1. Ru6NbTi5 (#71): r2SCAN reflectance at 450 nm 64 %, reflectance at 550 nm 59 %, reflectance at 633 nm 58 %, reflectance at 650 nm 57 %
2. CaBa4Sb3O12 (#229): r2SCAN O 2p orbital occupancy per atom 5.1, occupied O 2p band center relative to the Fermi level -5.06 eV